According to r²SCAN+rVV10, K4MnNp3Te8 (R-3m) has a mean Bader effective charge Q_B of K of 0.79 e, a mean Bader effective charge Q_B of Mn of 1.07 e, a mean Bader effective charge Q_B of Np of 1.68 e and a mean Bader effective charge Q_B of Te of -1.16 e.